{"compound": "orthorhombic N2 Sn5 Sr6", "space_group": "Pmmn, No. 59", "system": "Mössbauer hyperfine parameters of 119Sn", "method": "r2SCAN meta-GGA", "average isomer shift relative to CaSnO3 or SnO2 [mm/s]": 1.96}